Simulation summary

PBEsol+DMFT gives GaInNi6N in P4/nmm, No. 129 a γ of 12.807 mJ/(mol K²). r2SCAN meta-GGA predicts that KOH·H2O in P21/c has a vibrational contribution to the entropy at 50 K of 10.2 J/(mol K), a vibrational contribution to the entropy at 100 K of 33.6 J/(mol K), a vibrational contribution to the entropy at 200 K of 73.2 J/(mol K), a vibrational contribution to the entropy at 298 K of 102.6 J/(mol K), a vibrational contribution to the entropy at 600 K of 167.4 J/(mol K) and a vibrational contribution to the entropy at 1000 K of 225.0 J/(mol K). As measured, KOH(H2O) (phase not stated) has a standard entropy of 28 cal/(mol K) (298.15 K). r2SCAN meta-GGA predicts that In3SrBa2 in Cmmm, No. 65 has an E_hull of 44 meV/atom, a cohesive energy of 2.71 eV atom⁻¹, a density of states at the Fermi level of 0.56 per eV per atom, a bare Sommerfeld coefficient of 7.98 mJ/(mol K²) and a crystallographic density Dx of 5.29 g/cm³. PBEsol+DMFT predicts that Zn6NbTa in Pmm2, No. 25 has a γ of 11.536 mJ/(mol K²).